{"formula": "(1 1 0)-oriented MnTi2O4 surface", "sg": "I41/a", "case": "outermost layer O, subsurface Ti2O2 and, on the other side, outermost layer Mn, subsurface O", "xc": "r2SCAN+U", "averaged surface energy E_surf [J m-2]": 1.24, "average of the principal surface stresses (mean of both faces, tension positive) [N/m]": 1.1}
{"formula": "(1 1 0)-oriented famatinite Cu3SbS4 surface", "sg": "I-42m", "case": "outermost layer CuSbS2, subsurface S and, on the other side, outermost layer S, subsurface 2 Cu", "xc": "DFT-r2SCAN", "averaged surface energy E_surf [J m-2]": 0.34, "average of the principal surface stresses (mean of both faces, tension positive) [N/m]": 0.6}